| formula | symmetry | method | energy of formation [eV/atom] |
|---|---|---|---|
| Nb5Ta | Cmmm, No. 65 | r2SCAN | 0.00 |
| Mo4W3V4 | C2/m, No. 12 | r2SCAN | -0.10 |
| Hg3Cd2STe4 | R3m, No. 160 | PET-MAD-S 1.6+D3(BJ) (machine-learned potential) | -0.36 |
| Hf4PbGe | I422 | MACE-MPA-0 (machine-learned potential) | -0.23 |
| Sr2SnS3F2 | Pnma | r2SCAN | -2.43 |
| VCuO2 | R-3m, No. 166 | r2SCAN | -1.86 |
| CoFeY2Si4 | Amm2, No. 38 | r2SCAN | -0.64 |
| ZrRh4Zn2Sn | P4/mmm | r2SCAN | -0.71 |